Computed values

Formula	Theory	Minimum interfacial distance [Å]	Interface dipole (ID) [eV]
Pm-3m YZn(110) on C2/c GdNbO4(010)	r2SCAN+rVV10	2.17	0.11